r2SCAN meta-GGA run on Pt3GaSi2 in P21/m finished: energy above the hull (EAH) = 106 meV per atom, atomization energy per atom = 5.51 eV atom⁻¹, electronic density of states at the Fermi level N(E_F) = 0.22 per eV per atom, unenhanced Sommerfeld coefficient γ = 3.12 mJ/(mol K²), calculated density = 12.84 g/cm³, energy of formation including the spin-orbit interaction = -0.608 eV atom⁻¹
r2SCAN meta-GGA run on Ti2FeRu in Fm-3m finished: energy above the hull (EAH) = 21 meV per atom, atomization energy per atom = 5.60 eV atom⁻¹, electronic density of states at the Fermi level N(E_F) = 0.21 per eV per atom, unenhanced Sommerfeld coefficient γ = 2.00 mJ/(mol K²), calculated density = 7.71 g/cm³
r2SCAN meta-GGA run on LuNa₃F₇ in Cm finished: energy above the hull (EAH) = 60 meV per atom, atomization energy per atom = 4.42 eV atom⁻¹, electronic density of states at the Fermi level N(E_F) = 0.13 per eV per atom, unenhanced Sommerfeld coefficient γ = 3.3 mJ/(mol K²), calculated density = 4.17 g/cm³
r2SCAN meta-GGA run on Sn₄RuMg in I4/mcm finished: constant-volume heat capacity at 50 K = 55.2 J/(mol K), constant-volume heat capacity at 100 K = 106.8 J/(mol K), constant-volume heat capacity at 200 K = 136.2 J/(mol K), constant-volume heat capacity at 298 K = 143.4 J/(mol K), constant-volume heat capacity at 600 K = 148.2 J/(mol K), constant-volume heat capacity at 1000 K = 148.8 J/(mol K)
PET-OMAD-S (machine-learned potential) run on RuTi in R-3m finished: mean linear thermal expansivity at 300 K = 7.693 10⁻⁶/K, Grüneisen parameter at 300 K = 1.772, constant-pressure heat capacity at 300 K = 46.16 J/(mol K), entropy (298.15 K) = 53.66 J/(mol K)
r2SCAN meta-GGA run on ordered NiSb₀.₅As₀.₅ in Pbcm finished: energy above the hull (EAH) = 23 meV per atom, atomization energy per atom = 3.93 eV atom⁻¹, electronic density of states at the Fermi level N(E_F) = 0.46 per eV per atom, unenhanced Sommerfeld coefficient γ = 2.18 mJ/(mol K²), calculated density = 8.35 g/cm³, energy of formation including the spin-orbit interaction = -0.252 eV atom⁻¹
r²SCAN+rVV10 run on CuGa2AsTe2 in I-4m2 finished: phonon entropy at 50 K = 31.2 J/(mol K), phonon entropy at 100 K = 84.6 J/(mol K), phonon entropy at 200 K = 167.4 J/(mol K), phonon entropy at 298 K = 223.2 J/(mol K), phonon entropy at 600 K = 324.6 J/(mol K), phonon entropy at 1000 K = 400.8 J/(mol K)
r2SCAN meta-GGA run on RbZn₂BO₃Cl₂ in R32 finished: phonon entropy at 50 K = 41.4 J/(mol K), phonon entropy at 100 K = 100.8 J/(mol K), phonon entropy at 200 K = 191.7 J/(mol K), phonon entropy at 298 K = 256.5 J/(mol K), phonon entropy at 600 K = 389.7 J/(mol K), phonon entropy at 1000 K = 496.8 J/(mol K)
PBEsol+DMFT run on Fe12PdPt3 in Im-3m finished: electronic specific heat coefficient = 343.8 mJ/(mol K²)
PBEsol+DMFT run on In₄Au₅Co in Cm finished: electronic specific heat coefficient = 15.38 mJ/(mol K²)
PBEsol+DMFT run on ZrTiIr6 in Fm-3m, +0.8% uniaxial strain along [001] finished: electronic specific heat coefficient = 12.568 mJ/(mol K²)
r2SCAN meta-GGA run on Pt₃SrSb₂ in C2/m finished: energy above the hull (EAH) = 27 meV per atom, atomization energy per atom = 4.71 eV atom⁻¹, electronic density of states at the Fermi level N(E_F) = 0.45 per eV per atom, unenhanced Sommerfeld coefficient γ = 6.42 mJ/(mol K²), calculated density = 11.73 g/cm³, energy of formation including the spin-orbit interaction = -0.688 eV atom⁻¹